DFT results

- thallium metavanadate (No. 57): r2SCAN+rVV10 mass density 6.25 g/cm^3, energy relative to the most stable decomposition products 5 meV/atom, cohesion energy 5.28 eV/atom [lab value: density 6.09 g/cm³ (290 K)]
- NaAlH4 (I41/a): r²SCAN mass density 1.32 g/cm^3, energy relative to the most stable decomposition products -14 meV/atom, cohesion energy 2.54 eV/atom [lab value: density 1.28 g/cm³ (tetragonal)]
- IrSi5As3 (No. 1): LDA mass density 5.66 g/cm^3
- KMgP (No. 129): LAK mass density 2.13 g/cm^3, energy relative to the most stable decomposition products -161 meV/atom
- CsRbF2 (No. 225): r²SCAN mass density 4.90 g/cm^3, energy relative to the most stable decomposition products 75 meV/atom, cohesion energy 3.58 eV/atom
- antiperovskite Nd3InN: PBE mass density 7.28 g/cm^3, energy relative to the most stable decomposition products -107 meV/atom, DOS(E_F) 0.38 per eV per atom
- Pd2AgAuH2 (No. 65): r²SCAN mass density 12.37 g/cm^3, energy relative to the most stable decomposition products 54 meV/atom, cohesion energy 3.24 eV/atom, DOS(E_F) 0.17 per eV per atom
- TcO(SeO4)·H2O (No. 5): r²SCAN mass density 3.71 g/cm^3, energy relative to the most stable decomposition products 106 meV/atom, cohesion energy 4.06 eV/atom
- tin(II) fluoride (No. 127): r2SCAN+rVV10 mass density 5.26 g/cm^3, cohesion energy 4.03 eV/atom, DOS(E_F) 0.003 per eV per atom [lab value: SnF2 (C2/c): cohesive energy 3.81 eV per atom (heats of formation); SnF2 (monoclinic, C2/c): density 4.78 g/cm³ (292 K)]
- La3Mn2Fe3O12 (R3): r²SCAN mass density 6.39 g/cm^3, energy relative to the most stable decomposition products 55 meV/atom, cohesion energy 5.89 eV/atom
- NaFe(TeO3)(OH)2 (No. 46): r2SCAN+U mass density 3.89 g/cm^3
- monoclinic dicopper tin trisulfide: r²SCAN mass density 4.74 g/cm^3, cohesion energy 3.74 eV/atom, DOS(E_F) 0.01 per eV per atom [lab value: density 4.708 g/cm³ (monoclinic, X-ray density)]
- K5CdAs2 (P-3m1): r2SCAN+rVV10 mass density 2.25 g/cm^3, energy relative to the most stable decomposition products 44 meV/atom, cohesion energy 1.94 eV/atom, DOS(E_F) 0.24 per eV per atom
- BaRhSn (No. 198): r²SCAN mass density 6.63 g/cm^3, cohesion energy 4.22 eV/atom, DOS(E_F) 0.80 per eV per atom
- Tl2CuAlF6 (No. 225): r²SCAN mass density 7.25 g/cm^3, energy relative to the most stable decomposition products 86 meV/atom, cohesion energy 4.24 eV/atom
- tin niobate (No. 160): r2SCAN+rVV10 mass density 5.27 g/cm^3, energy relative to the most stable decomposition products 112 meV/atom, cohesion energy 6.29 eV/atom
- calcium gadolinium aluminate (No. 107): PBE mass density 5.87 g/cm^3, energy relative to the most stable decomposition products 28 meV/atom, cohesion energy 6.23 eV/atom
- calcium azide (No. 70): r2SCAN+rVV10 mass density 2.28 g/cm^3, energy relative to the most stable decomposition products 74 meV/atom, cohesion energy 4.69 eV/atom [lab value: density 2.2 g/cm³]
- PtTeCl (No. 14): r2SCAN+D4 mass density 7.89 g/cm^3, energy relative to the most stable decomposition products 241 meV/atom
- bismuth(III) oxide (No. 15): r²SCAN mass density 9.15 g/cm^3, energy relative to the most stable decomposition products 43 meV/atom, cohesion energy 3.86 eV/atom [lab value: Bi2O3 (P21/c): cohesive energy 1735.6 kJ/mol (298 K, enthalpy of atomisation at 298.15 K); Bi2O3 (bismite, P21/c): density 9200 kg/m³ (298 K)]
- LuScNi4 (No. 216): r²SCAN mass density 9.09 g/cm^3, energy relative to the most stable decomposition products 2 meV/atom, cohesion energy 4.97 eV/atom, DOS(E_F) 0.59 per eV per atom
- BaAu2O4 (Fmmm): r²SCAN mass density 8.04 g/cm^3, energy relative to the most stable decomposition products 98 meV/atom, cohesion energy 4.01 eV/atom
- SrFe2O5 (No. 55): r²SCAN mass density 4.88 g/cm^3, energy relative to the most stable decomposition products 19 meV/atom, cohesion energy 5.12 eV/atom
- BaBe2(PO4)2 (No. 15): r²SCAN mass density 3.61 g/cm^3, energy relative to the most stable decomposition products -58 meV/atom, cohesion energy 5.94 eV/atom [lab value: BaBe2(PO4)2 (minjiangite, P6/mmm): density 3.49 g/cm³ (single crystal, calculated from X-ray cell)]